Crystal & Space group & Case & Method & Remark & Electron effective mass m* [m₀] \\
\hline
Rb2Pb2Te2Se & C2/m & - & r2SCAN+rVV10 & - & 0.62 \\
SrCdO2 & R-3m & - & HSE06 with spin-orbit coupling where it matters, over all directions & - & 0.30 \\
erbium ruthenate (Er$_{2}$Ru$_{2}$O$_{7}$) & Fd$\bar{3}$m & - & r²SCAN & - & 1.30 \\
HfZrSn$_{2}$O$_{8}$ & Pm & - & PBEsol & - & 0.48 \\
C$_{2}$H$_{3}$AgClN & P2$_{1}$/m & at 4.5 GPa & rev-vdW-DF2 & doubtful & 1.55 \\
sillenite Bi$_{12}$TiO$_{20}$ & - & - & r²SCAN & - & 0.72 \\
K3La2PuS6 & C2/m & - & r2SCAN+rVV10 & - & 30.00 \\
TcBr3Cl & Cc & - & r2SCAN+rVV10 & - & 9.10 \\
Ba$_{2}$ZnO$_{3}$ & Immm & +1% uniaxial strain along [100] & PBEsol+D3(BJ) & - & 0.55 \\
Sc4In3N7 & Immm & - & PBEsol & - & 0.46 \\
SrGaAlS$_{4}$ & P4/nbm & - & r2SCAN+D3(BJ)-ATM & - & 0.40 \\
ferroelectric orthorhombic hafnia & - & -0.75% uniaxial strain along [001] & HLE16 & - & 1.58 \\
Rb$_{2}$RhS$_{2}$ & Immm & - & r2SCAN+rVV10 & - & 1.60 \\
NbSe2Cl2 & - & sheet, +2% uniaxial strain in its plane, at right angles to a shortest lattice vector, other dimensions held & HSE06 & - & 1.40 \\
KSr$_{2}$LaSe$_{4}$ & P2/m & - & r2SCAN+rVV10 & - & 0.52 \\
Ga$_{2}$SbTe$_{4}$Cl$_{7}$ & P2$_{1}$/c & - & r2SCAN+rVV10 & - & 1.40 \\
BI3 & P63/m & at 8 GPa & r2SCAN+D3(BJ) & - & 0.68 \\
LaPtCrO6 & P-31c & - & r²SCAN & - & 3.40 \\
K$_{2}$SnSeTe & P2$_{1}$/m & - & LDA & - & 0.34 \\
TlSeO$_{3}$ & P2$_{1}$/c & - & r²SCAN & - & 1.10 \\
Rb$_{2}$WClF$_{6}$ & P1 & - & r2SCAN+U & - & 28.00 \\
Sr2SmCu2TaO8 & P4/mmm & - & r²SCAN & - & 1.00 \\
RbTlMoO$_{4}$ & P2$_{1}$/m & - & r²SCAN & - & 1.70 \\
magnesium boron nitride (Mg$_{3}$BN$_{3}$) & P4/mmm & - & vdW-DF2 & - & 0.25 \\
C9H10EuN3O9 & P-1 & - & r2SCAN+rVV10 & - & 19.00 \\
LiHfCoSn & F$\bar{4}$3m & - & r²SCAN & - & 1.90 \\
tau-zirconium(IV) hydrogen phosphate & - & - & r²SCAN & - & 1.70 \\
BiAlO$_{3}$ & R$\bar{3}$ & - & r2SCAN+rVV10 & - & 1.00 \\
C$_{8}$H$_{8}$BrNSe$_{2}$ & P2$_{1}$ & - & LDA & - & 2.12 \\
Na$_{2}$SrAsH & P4/mmm & - & r²SCAN & - & 0.44 \\
PbSnSSe & R3m & - & TASK & doubtful & 0.16 \\
CsRbNa$_{2}$ZrTiO$_{6}$ & Amm2 & - & LDA & - & 1.28 \\